DFT results

Q: What does rev-vdW-DF2 give for Al2S2IBr (Cm, #8)?
A: The Voigt–Reuss–Hill shear modulus is 8.31 GPa, the Young's modulus (Voigt–Reuss–Hill average) is 21.09 GPa and the Poisson's ratio from the Hill-averaged bulk and shear moduli is 0.269.

Q: What does MACE-MPA-0 (machine-learned potential) give for Zn2PbO4 (Cmmm, #65)?
A: The Voigt–Reuss–Hill shear modulus is 45.70 GPa, the Young's modulus (Voigt–Reuss–Hill average) is 122.7 GPa, the Poisson's ratio from the Hill-averaged bulk and shear moduli is 0.342, the longitudinal sound speed in the polycrystalline material is 5.113 km/s, the transverse acoustic velocity vT in polycrystalline form is 2.506 km/s and the Debye characteristic temperature from elastic data is 355.4 K.

Q: What does DFT-PBEsol give for Ba4SeSH4 (Cmmm)?
A: The Voigt–Reuss–Hill shear modulus is 18.00 GPa, the Young's modulus (Voigt–Reuss–Hill average) is 46.83 GPa, the highest phonon frequency at q = 0 for the cell used in the calculation is 883.7 cm⁻¹, the formation energy referenced to the I4/mmm phases of Ba2SeH2 and Ba2SH2 is 3.753 meV per atom, the Poisson's ratio from the Hill-averaged bulk and shear moduli is 0.301 and the longitudinal sound speed in the polycrystalline material is 3.589 km/s.

Task: estimate the DFT-PBEsol result for InGa2BAs3P (Cm, #8).
Answer: Voigt–Reuss–Hill shear modulus 44.04 GPa, Young's modulus (Voigt–Reuss–Hill average) 110.6 GPa, highest phonon frequency at q = 0 for the cell used in the calculation 614.2 cm⁻¹, formation energy referenced to the Cm phases of InGa2BAs4 and InGa2BP4 9.154 meV per atom, Poisson's ratio from the Hill-averaged bulk and shear moduli 0.256 and empirical Vickers hardness estimate 6.650 GPa

Task: estimate the DFT-r2SCAN result for inverse perovskite Ba3PbO.
Answer: Voigt–Reuss–Hill shear modulus 27.24 GPa, Young's modulus (Voigt–Reuss–Hill average) 66.27 GPa, elastic modulus C11 72.79 GPa, elastic modulus C12 22.06 GPa, elastic modulus C44 28.56 GPa and Poisson's ratio from the Hill-averaged bulk and shear moduli 0.217

Q: What does PET-OMAD-S+D3(BJ) (machine-learned potential) give for Cd2HgIn3Sb3S3 (Cm, #8)?
A: The Voigt–Reuss–Hill shear modulus is 15.53 GPa, the Young's modulus (Voigt–Reuss–Hill average) is 42.15 GPa, the highest phonon frequency at q = 0 for the cell used in the calculation is 290.2 cm⁻¹, the formation energy referenced to the R3m phases of CdInSbS and HgInSbS is -0.247 meV per atom, the Poisson's ratio from the Hill-averaged bulk and shear moduli is 0.357 and the longitudinal sound speed in the polycrystalline material is 3.441 km/s.

Task: estimate the DFT-r2SCAN result for Fr2NiH4 (I4/mmm, #139).
Answer: Voigt–Reuss–Hill shear modulus 5.09 GPa, Young's modulus (Voigt–Reuss–Hill average) 13.53 GPa, elastic modulus C11 16.18 GPa, elastic modulus C12 10.67 GPa and elastic modulus C13 9.87 GPa

Task: estimate the SevenNet-0 (machine-learned potential) result for LaMnGa (P4/nmm) (remark: not the ground state).
Answer: Voigt–Reuss–Hill shear modulus 8.62 GPa, Young's modulus (Voigt–Reuss–Hill average) 24.30 GPa, elastic modulus C11 46.00 GPa, elastic modulus C12 38.86 GPa, elastic modulus C13 43.62 GPa and elastic modulus C33 76.63 GPa

Q: What does PET-OMat-S (machine-learned potential) give for Sc6NiPd2Zn3 (Cmmm, #65)?
A: The Voigt–Reuss–Hill shear modulus is 40.35 GPa, the Young's modulus (Voigt–Reuss–Hill average) is 104.7 GPa, the highest phonon frequency at q = 0 for the cell used in the calculation is 252.9 cm⁻¹, the formation energy referenced to the P4/mmm phases of Sc2NiZn and Sc2PdZn is 5.274 meV per atom, the Poisson's ratio from the Hill-averaged bulk and shear moduli is 0.298 and the longitudinal sound speed in the polycrystalline material is 4.989 km/s.

Q: What does DFT-r2SCAN give for CaBiPO6 (P312, #149)?
A: The Voigt–Reuss–Hill shear modulus is 57.04 GPa, the Young's modulus (Voigt–Reuss–Hill average) is 147.2 GPa, the elastic modulus C11 is 272.2 GPa, the elastic modulus C12 is 138.5 GPa and the elastic modulus C13 is 53.35 GPa.

Task: estimate the MACE-MPA-0 (machine-learned potential) result for TiNbSi4 (P-1, #2).
Answer: Voigt–Reuss–Hill shear modulus 90.26 GPa, Young's modulus (Voigt–Reuss–Hill average) 228.6 GPa, highest phonon frequency at q = 0 for the cell used in the calculation 388.6 cm⁻¹, formation energy referenced to the Cmcm phases of NbSi2 and TiSi2 -15.53 meV per atom, Poisson's ratio from the Hill-averaged bulk and shear moduli 0.266 and longitudinal sound speed in the polycrystalline material 7.696 km/s

Task: estimate the PET-OMat-S (machine-learned potential) result for NbRh2Al (P4/mmm, #123).
Answer: Voigt–Reuss–Hill shear modulus 99.36 GPa, Young's modulus (Voigt–Reuss–Hill average) 256.6 GPa, elastic modulus C11 351.0 GPa, elastic modulus C12 110.9 GPa, elastic modulus C13 150.7 GPa and elastic modulus C33 317.7 GPa

Q: What does PET-OMat-S (machine-learned potential) give for PtNiF2 (R-3m, #166)?
A: The Voigt–Reuss–Hill shear modulus is 16.98 GPa, the Young's modulus (Voigt–Reuss–Hill average) is 43.59 GPa, the elastic modulus C11 is 153.8 GPa, the elastic modulus C12 is 56.97 GPa, the elastic modulus C13 is -1.66 GPa and the elastic modulus C33 is 23.20 GPa.

Q: What does PET-MAD-S 1.6 (machine-learned potential) give for Ti2TaCu6 (P6/mmm, #191)?
A: The Voigt–Reuss–Hill shear modulus is 46.77 GPa, the Young's modulus (Voigt–Reuss–Hill average) is 126.0 GPa, the elastic modulus C11 is 243.5 GPa, the elastic modulus C12 is 97.68 GPa, the elastic modulus C13 is 83.42 GPa and the elastic modulus C33 is 224.8 GPa.

Q: What does MACE-MPA-0 (machine-learned potential) give for BaMoF6 (R-3m, #166) (remark: doubtful: the cell is unstable against strain in DFT)?
A: The Voigt–Reuss–Hill shear modulus is 16.73 GPa, the Young's modulus (Voigt–Reuss–Hill average) is 44.36 GPa, the elastic modulus C11 is 68.67 GPa, the elastic modulus C12 is 37.44 GPa, the elastic modulus C13 is 22.23 GPa and the elastic modulus C33 is 80.83 GPa.

Q: What does PET-OMAD-S (machine-learned potential) give for Pb4SSe2Te (P2/m, #10)?
A: The Voigt–Reuss–Hill shear modulus is 22.44 GPa, the Young's modulus (Voigt–Reuss–Hill average) is 58.17 GPa, the Poisson's ratio from the Hill-averaged bulk and shear moduli is 0.296, the longitudinal sound speed in the polycrystalline material is 3.078 km/s, the transverse acoustic velocity vT in polycrystalline form is 1.656 km/s and the Debye characteristic temperature from elastic data is 179.0 K.

Task: estimate the SOGGA11 result for SrOsRuO6 (P312).
Answer: Voigt–Reuss–Hill shear modulus 32.77 GPa, Young's modulus (Voigt–Reuss–Hill average) 86.77 GPa, highest phonon frequency at q = 0 for the cell used in the calculation 643.2 cm⁻¹, formation energy referenced to the P-31m phases of SrRu2O6 and SrOs2O6 -11.87 meV per atom, Poisson's ratio from the Hill-averaged bulk and shear moduli 0.324 and longitudinal sound speed in the polycrystalline material 4.616 km/s

Q: What does PET-MAD-S 1.6+D3(BJ) (machine-learned potential) give for Sc5C3N (P63mc, #186)?
A: The Voigt–Reuss–Hill shear modulus is 54.10 GPa, the Young's modulus (Voigt–Reuss–Hill average) is 141.0 GPa, the elastic modulus C11 is 175.5 GPa, the elastic modulus C12 is 103.2 GPa, the elastic modulus C13 is 79.93 GPa and the elastic modulus C33 is 195.9 GPa.

Q: What does PET-MAD-S 1.6 (machine-learned potential) give for In5As2P3 (R3m, #160)?
A: The Voigt–Reuss–Hill shear modulus is 27.32 GPa, the Young's modulus (Voigt–Reuss–Hill average) is 71.35 GPa, the elastic modulus C11 is 103.9 GPa, the elastic modulus C12 is 42.87 GPa, the elastic modulus C13 is 36.07 GPa and the elastic modulus C33 is 112.6 GPa.

Task: estimate the MACE-MPA-0 (machine-learned potential) result for K2AgAuSe2 (P-6m2).
Answer: Voigt–Reuss–Hill shear modulus 13.59 GPa, Young's modulus (Voigt–Reuss–Hill average) 35.24 GPa, elastic modulus C11 73.98 GPa, elastic modulus C12 43.47 GPa, elastic modulus C13 9.10 GPa and elastic modulus C33 30.54 GPa

Q: What does PET-MAD-S 1.6 (machine-learned potential) give for Zr3VIn2C2 (P3m1)?
A: The Voigt–Reuss–Hill shear modulus is 73.95 GPa, the Young's modulus (Voigt–Reuss–Hill average) is 179.0 GPa, the elastic modulus C11 is 218.0 GPa, the elastic modulus C12 is 53.72 GPa, the elastic modulus C13 is 51.75 GPa and the elastic modulus C33 is 180.0 GPa.

Q: What does DFT-PBEsol give for Sc2AlN3 (P-3m1)?
A: The Voigt–Reuss–Hill shear modulus is 156.8 GPa, the Young's modulus (Voigt–Reuss–Hill average) is 381.9 GPa, the elastic modulus C11 is 450.0 GPa, the elastic modulus C12 is 125.3 GPa and the elastic modulus C13 is 98.15 GPa.

Q: What does PET-OMat-S (machine-learned potential) give for SrTaP2O8 (C2/m)?
A: The Voigt–Reuss–Hill shear modulus is 39.32 GPa, the Young's modulus (Voigt–Reuss–Hill average) is 99.09 GPa, the Poisson's ratio from the Hill-averaged bulk and shear moduli is 0.260, the longitudinal sound speed in the polycrystalline material is 5.197 km/s, the transverse acoustic velocity vT in polycrystalline form is 2.959 km/s and the Debye characteristic temperature from elastic data is 405.0 K.

Task: estimate the DFT-PBEsol result for Cs2InBr2Cl3 (Fmm2, #42).
Answer: Voigt–Reuss–Hill shear modulus 3.46 GPa, Young's modulus (Voigt–Reuss–Hill average) 9.24 GPa, highest phonon frequency at q = 0 for the cell used in the calculation 304.1 cm⁻¹, formation energy referenced to the I4mm phases of Cs2InCl5 and Cs2InBr5 3.267 meV per atom, Poisson's ratio from the Hill-averaged bulk and shear moduli 0.334 and longitudinal sound speed in the polycrystalline material 1.965 km/s